Calculated properties

r2SCAN with HSE06 band edges run on CaCuP [#194], substitutional O impurity at the P site finished: N_unpaired (q = 0) = 1, N_unpaired (q = -1) = 0.00
r2SCAN+rVV10 with HSE06 band edges run on cinnabar (mercury sulfide) [#154], antisite S on the Hg sublattice (remark: further charges may be stable) finished: N_unpaired (q = +2) = 0.00, N_unpaired (q = +1) = 1, N_unpaired (q = 0) = 0.00
r2SCAN+rVV10 with HSE06 band edges run on Mg2BrCl3 [R-3m], interstitial Cl finished: N_unpaired (q = +1) = 0.00, N_unpaired (q = 0) = 1, N_unpaired (q = -1) = 0.00
r2SCAN with HSE06 band edges run on DyBi₂O₄I [#123], substitutional N impurity at the O site finished: N_unpaired (q = +3) = 2, N_unpaired (q = +2) = 1, N_unpaired (q = +1) = 0.00, N_unpaired (q = 0) = 1, N_unpaired (q = -1) = 0.00
r2SCAN+rVV10 with HSE06 band edges run on zinc bromide [#142], substitutional Se impurity at the Br site, Wyckoff position 32g (0.01, -0.0, 0.88) finished: N_unpaired (q = +1) = 0.00, N_unpaired (q = 0) = 1, N_unpaired (q = -1) = 0.00
r2SCAN with HSE06 band edges run on lithium tetrafluoroaurate [#15], F-site vacancy, 8f site at (0.13, 0.34, 0.18) finished: N_unpaired (q = +1) = 0.00, N_unpaired (q = 0) = 1, N_unpaired (q = -1) = 0.00
r2SCAN with HSE06 band edges run on SrSnTeO₆ [#149], O-site vacancy (remark: further charges may be stable) finished: N_unpaired (q = +2) = 0.00, N_unpaired (q = +1) = 1, N_unpaired (q = 0) = 0.00
r2SCAN with HSE06 band edges run on MgSn₂O₅ [#63], Sn-site vacancy (remark: further charges may be stable) finished: N_unpaired (q = +1) = 1, N_unpaired (q = 0) = 0.00, N_unpaired (q = -1) = 1, N_unpaired (q = -2) = 0.00, N_unpaired (q = -3) = 1
r2SCAN with HSE06 band edges run on LaTa₃O₉ [#12], substitutional Ti impurity at the Ta site, Wyckoff site 4i, x = 0.42, y = 0, z = 0.26 finished: N_unpaired (q = +2) = 1, N_unpaired (q = +1) = 0.00, N_unpaired (q = 0) = 1, N_unpaired (q = -1) = 0.00
r2SCAN with HSE06 band edges run on Sm2CoScO6 [P21/c], Co on Sc's site finished: N_unpaired (q = -1) = 3, N_unpaired (q = -2) = 2
r2SCAN with HSE06 band edges run on stannite copper cadmium tin sulfide [#121], substitutional Ni impurity at the Sn site finished: N_unpaired (q = +2) = 0.00, N_unpaired (q = 0) = 0.00, N_unpaired (q = -1) = 3
r2SCAN+rVV10 with HSE06 band edges run on Sr₂AlGeP [#11], antisite Ge on the Al sublattice finished: N_unpaired (q = +1) = 0.00, N_unpaired (q = 0) = 1
r2SCAN with HSE06 band edges run on monoclinic bismuth titanate, antisite Ti on the Bi sublattice, site at 0.45 0.25 0.74, multiplicity 2, Wyckoff letter a finished: N_unpaired (q = +1) = 0.00, N_unpaired (q = 0) = 1
r2SCAN with HSE06 band edges run on strontium gallium tantalate [#87], substitutional Mg impurity at the Ga site finished: N_unpaired (q = +1) = 0.00, N_unpaired (q = 0) = 1, N_unpaired (q = -1) = 0.00
r2SCAN+rVV10 with HSE06 band edges run on CaBr₂·6H₂O [#150], substitutional N impurity at the O site, Wyckoff position 3e at (0.3, 0, 0) finished: N_unpaired (q = +1) = 0.00, N_unpaired (q = 0) = 1, N_unpaired (q = -1) = 0.00
r2SCAN with HSE06 band edges run on CuAl₃P₂Se₂ [#115], substitutional N impurity at the Se site (remark: further charges may be stable) finished: N_unpaired (q = 0) = 1, N_unpaired (q = -1) = 0.00
r2SCAN with HSE06 band edges run on InGeO₃ [#162], substitutional N impurity at the O site (remark: further charges may be stable) finished: N_unpaired (q = 0) = 1, N_unpaired (q = -1) = 0.00
r2SCAN+rVV10 with HSE06 band edges run on Ba5Se4S [Immm], K on Ba's site, site 2a at 0 0 0 (remark: further charges may be stable) finished: N_unpaired (q = 0) = 1, N_unpaired (q = -1) = 0.00
r2SCAN with HSE06 band edges run on α-Al2O3 [R-3c], In on Al's site finished: N_unpaired (q = 0) = 0.00, N_unpaired (q = -1) = 1, N_unpaired (q = -2) = 0.00
r2SCAN with HSE06 band edges run on lutetium pyrogermanate [#2], O self-interstitial (remark: further charges may be stable) finished: N_unpaired (q = 0) = 0.00, N_unpaired (q = -1) = 1, N_unpaired (q = -2) = 0.00
r2SCAN+rVV10 with HSE06 band edges run on AgMg₂AlTe₄ [#121], Al-site vacancy finished: N_unpaired (q = +2) = 1, N_unpaired (q = +1) = 0.00, N_unpaired (q = 0) = 1, N_unpaired (q = -1) = 2, N_unpaired (q = -2) = 1, N_unpaired (q = -3) = 0.00
r2SCAN with HSE06 band edges run on Ti2Pt2SnSi [Pm], C on Si's site, site 1a at 0.25 0 0.24 finished: N_unpaired (q = 0) = 0.00, N_unpaired (q = -2) = 0.00, N_unpaired (q = -3) = 1
r2SCAN with HSE06 band edges run on ScSe₂ [#12], substitutional As impurity at the Se site, Wyckoff site 4i, x = 0.46, y = 0, z = 0.79 finished: N_unpaired (q = +1) = 0.00, N_unpaired (q = 0) = 1, N_unpaired (q = -1) = 0.00
r2SCAN with HSE06 band edges run on RuP₃ [#2], substitutional O impurity at the P site, Wyckoff site 2i, x = 0.18, y = 0.05, z = 0.94 (remark: further charges may be stable) finished: N_unpaired (q = +1) = 0.00, N_unpaired (q = 0) = 1
r2SCAN with HSE06 band edges run on chalcopyrite CdSiAs2 [I-42d], interstitial As finished: N_unpaired (q = +1) = 0.00, N_unpaired (q = 0) = 1, N_unpaired (q = -1) = 0.00
r2SCAN with HSE06 band edges run on monoclinic rubidium tantalate [#12], substitutional W impurity at the Ta site, Wyckoff site 4i, x = 0.26, y = 0, z = 0.7 finished: N_unpaired (q = +1) = 0.00, N_unpaired (q = 0) = 1, N_unpaired (q = -1) = 0.00
r2SCAN+rVV10 with HSE06 band edges run on ZnC₆H₂O₄N₂·2H₂O [#2], substitutional S impurity at the O site, Wyckoff site 2i, x = 0.34, y = 0.63, z = 0.32 finished: N_unpaired (q = +1) = 1, N_unpaired (q = 0) = 0.00
r2SCAN+rVV10 with HSE06 band edges run on Cu2GaAlTe4 [I-4], Co on Cu's site, site 2c at 0 0.5 0.25 finished: N_unpaired (q = +1) = 3, N_unpaired (q = 0) = 2
r2SCAN with HSE06 band edges run on lithium cyanamide [#139], Cu interstitial defect finished: N_unpaired (q = +2) = 1, N_unpaired (q = +1) = 0.00, N_unpaired (q = 0) = 1, N_unpaired (q = -1) = 0.00
r2SCAN+rVV10 with HSE06 band edges run on CsCdAsSe₃ [#14], substitutional N impurity at the Se site, Wyckoff position 4e at (0.34, 0.65, 0.63) finished: N_unpaired (q = +1) = 0.00, N_unpaired (q = 0) = 1, N_unpaired (q = -1) = 0.00
r2SCAN+rVV10 with HSE06 band edges run on β-GeS2 [P21/c], interstitial S finished: N_unpaired (q = +2) = 0.00, N_unpaired (q = +1) = 1, N_unpaired (q = 0) = 0.00, N_unpaired (q = -2) = 0.00
r2SCAN with HSE06 band edges run on zircon-type lutetium orthovanadate, vanadium self-interstitial finished: N_unpaired (q = +5) = 0.00, N_unpaired (q = +4) = 1, N_unpaired (q = +3) = 2, N_unpaired (q = +2) = 3, N_unpaired (q = +1) = 2